Simulation summary

InSbSe2 (C2/m) was studied in PET-MAD-S 1.6 (machine-learned potential), where its volume of the unit cell (16 atoms) equals 487.3 Å³.